First-principles data

Task: estimate the GGA-PBE result for Pd₄ZrSrSi₄ (P4mm).
Answer: volume of the unit cell 175.2 Å³ and number of formula units Z 1